Crystal; Space group; Functional; Volume of the unit cell (Z = 2) [Å³]; Volume per atom [Å³]
RuCo3Eu2Si4; C222, orthorhombic; PET-OMat-S (machine-learned potential); 321.4; 16.07